lanthanum tin oxide La₄Sn₂O in P2₁/m, #11
functional: DFT (r2SCAN)
bulk modulus B_0: 48 GPa

palladium silicide Pd₅Si in Cm, #8
functional: DFT (r2SCAN)
bulk modulus B_0: 160 GPa

beryllium silicon nitride in P2₁2₁2₁, #19
functional: DFT (r2SCAN)
bulk modulus B_0: 224 GPa

Hf-Pd-Pt-Au compound Hf₂PdPt₃Au₂ in C222, #21
functional: DFT-PBEsol
bulk modulus B_0: 222 GPa

HgCdSe2 in P-421m
functional: r2SCAN+rVV10
bulk modulus B_0: 36 GPa

Pd5AuSn2 in Cmmm
functional: DFT (r2SCAN)
bulk modulus B_0: 159 GPa

Hg₃(SO₄)₂(OH)₂·H₂O in C2/c, #15
functional: r2SCAN+rVV10
bulk modulus B_0: 50 GPa

Nd-Mg-Ni compound Nd₂MgNi₂ in P4/mbm, #127
functional: DFT (r2SCAN)
bulk modulus B_0: 65 GPa

TiGe2O6 in P-31m, on the lattice of ZrGe2O6
functional: MACE-MPA-0 (machine-learned potential)
bulk modulus B_0: 132 GPa

Cr-Mn-Ni compound CrMn₂Ni in Fm-3m, #225
functional: DFT-PBEsol
remark: doubtful: the cell is unstable against strain in DFT
bulk modulus B_0: 178 GPa

BePt4S5 in I-4m2
functional: DFT (r2SCAN)
bulk modulus B_0: 132 GPa

Y6SbS5 in C2/m
functional: DFT (r2SCAN)
bulk modulus B_0: 90 GPa

Y-Mg-Ir compound YMgIr in Pnma, #62
functional: DFT (r2SCAN)
bulk modulus B_0: 100 GPa

TiIrPtNi in Pmmm
functional: DFT-PBEsol
bulk modulus B_0: 268 GPa

Ba-Sr-Pd-Mg compound BaSrPdMg in R3m, #160
functional: DFT-PBEsol
bulk modulus B_0: 19 GPa

strontium thulium tantalum oxide Sr₂TmTaO₆ in P2₁/c, #14
functional: DFT (r2SCAN)
bulk modulus B_0: 156 GPa

Ba₂HgAsBi in Cmc2₁, #36
functional: SevenNet-l3i5+D3(BJ) (machine-learned potential)
bulk modulus B_0: 34 GPa

Al5Ga3P2Sb6 in Pm
functional: PET-OMat-S (machine-learned potential)
bulk modulus B_0: 52 GPa

Sr-Pd-Pt-Al compound Sr₂Pd₃PtAl₄ in P-4m2, #115
functional: DFT (r2SCAN)
bulk modulus B_0: 89 GPa

Mn-Co-Pt-Au compound MnCoPtAu in Pmmm, #47
functional: PET-OMat-S (machine-learned potential)
remark: not the ground state
bulk modulus B_0: 148 GPa

La₄Te₃S₄ in C2/m, #12
functional: r2SCAN+rVV10
bulk modulus B_0: 49 GPa

lanthanum dysprosium copper silicide LaDyCu₂Si₂ in P-3m1, #164
functional: SevenNet-0 (machine-learned potential)
bulk modulus B_0: 87 GPa

lanthanum copper gallium selenide La₂CuGaSe₅ in Cmc2₁, #36
functional: r2SCAN+rVV10
bulk modulus B_0: 56 GPa

PdTeSe₃ in P-1, #2
functional: r2SCAN+rVV10
bulk modulus B_0: 25 GPa

molybdic anhydride in R-3, #148
functional: DFT (r2SCAN)
bulk modulus B_0: 34 GPa

vanadium tungsten boride VW₂B₄ in Immm, #71
functional: DFT (r2SCAN)
bulk modulus B_0: 327 GPa

Rb2InBiIBr5 in P1
functional: PET-OMat-S (machine-learned potential)
bulk modulus B_0: 12 GPa

Ba2(OH)2BrCl in P3m1
functional: DFT (r2SCAN)
bulk modulus B_0: 31 GPa

Cu2CrTe4 in I-42m
functional: r2SCAN+rVV10
bulk modulus B_0: 26 GPa

ytterbium chromium silicide YbCr₂Si₂ in I4/mmm, #139
functional: DFT (r2SCAN)
bulk modulus B_0: 88 GPa

silver zinc germanide AgZnGe in F-43m, #216
functional: hybrid DFT (HSE06)
bulk modulus B_0: 71 GPa

magnesium bismuth oxide MgBi₂O₆ in P-31m, #162
functional: DFT (r2SCAN)
bulk modulus B_0: 110 GPa